crystal	symmetry	theory	result
lutetium oxide	P3̄m1	SevenNet-l3i5 (machine-learned potential)	volume of the conventional unit cell 63.58 Å³; number of formula units Z 1
CaAgI₃	P3̄m1	DFT-r2SCAN	conventional cell volume (10 atoms) 392.3 Å³; volume per atom 39.23 Å³
rock salt lutetium nitride	-	PET-MAD-S 1.6 (machine-learned potential)	unit-cell volume (Z = 4) 104.7 Å³
Zr2SnSiO8	Imm2	SevenNet-0+D3(BJ) (machine-learned potential)	unit cell volume 277.8 Å³; number of formula units Z 2; volume per atom 11.57 Å³
Sc2WO5	C2/c	r²SCAN+U	unit cell volume 386.2 Å³; number of atoms in the cell 32; volume per atom 12.07 Å³
ThO(CN2)	P21/m	DFT-r2SCAN	volume of the unit cell (Z = 2) 143.9 Å³
Mg₂GePBr₃	P4/mmm	DFT-PBEsol	volume of the unit cell (Z = 1) 160.8 Å³; volume per atom 22.98 Å³
Pt2CuIn	I4/mmm	AM05	volume of the unit cell 120.3 Å³; number of atoms in the cell 8
bismuth selenobromide	P6₃mc	rVV10	unit cell volume (Z = 2) 193.5 Å³
GeBPN₄	I2₁2₁2₁	DFT-r2SCAN	volume of the conventional unit cell (28 atoms) 243.6 Å³; volume per atom 8.700 Å³
Nb₂H	C2/m	DFT-r2SCAN	conventional cell volume (6 atoms) 76.85 Å³
calcium metatantalate	Pnma	DFT-PBE	volume of the conventional unit cell 459.0 Å³; number of formula units Z 4
ordered Hf₀.₅Zr₀.₅TiAs	Cmcm	DFT-PBEsol	unit cell volume (24 atoms) 408.3 Å³
ScCuSeS	Cm	r²SCAN+D3(BJ)-ATM	unit cell volume 459.0 Å³; number of atoms in the cell 24; volume per atom 19.13 Å³
antifluorite sodium sulfide	Fm3̄m	DFT-r2SCAN	cell volume V 277.5 Å³; number of atoms in the cell 12
HfZr₂Au	P4/mmm	DFT-r2SCAN	volume of the conventional unit cell (Z = 1) 85.09 Å³; volume per atom 21.27 Å³
WSSe	P-3m1	PBE+D3(BJ)	cell volume 111.7 Å³; number of atoms in the cell 6
strontium metatantalate	C2/m	DFT-PBE	volume of the unit cell 271.8 Å³; number of atoms in the cell 18; volume per atom 15.10 Å³
tellurium	P4/mmm	DFT (LDA)	unit cell volume 31.39 Å³; number of atoms in the cell 1; volume per atom 31.39 Å³
LiPt2Ga4	P4/mmm	DFT-r2SCAN	cell volume 109.1 Å³; number of atoms in the cell 7
Ga4PN3	P-43m	DFT-PBEsol	volume of the unit cell (8 atoms) 106.6 Å³
La₂Au₃Sb	Pmm2	DFT-r2SCAN	unit cell volume 154.7 Å³; number of atoms in the cell 6; volume per atom 25.78 Å³
Si₂S₅	Cmcm	r²SCAN+rVV10	unit cell volume (Z = 4) 717.1 Å³; volume per atom 25.61 Å³
Mg₃GeTe	R3̄m	r²SCAN+rVV10	cell volume (hexagonal axes, Z = 6) 777.9 Å³; volume per atom 25.93 Å³